DFT results

formula; space group; method; remark; electron band mass [m_0]
SrCa2Te2Se; C2/m; DFT (r2SCAN); doubtful; 0.37
hexagonal Cl1 In1 K6 Te4; P63mc; r2SCAN+rVV10; -; 0.40
C16H13N3O4S2; P-1; r2SCAN+rVV10; -; 30.00
tetragonal Ag1 Al1 S2; P42/m; DFT (PBEsol); -; 1.17
rhombohedral C2 Cs1 In1 O6; R-3; DFT (r2SCAN); -; 0.89
monoclinic B10 Ca1 O19 Pr2; C2; DFT (r2SCAN); -; 14.00
orthorhombic Bi1 Eu2 Na3 Sb2 Sr1; Amm2; r2SCAN+rVV10; -; 0.25
tetragonal Co1 Cr1 Cu1 O4; P4122; r2SCAN+U; -; 0.89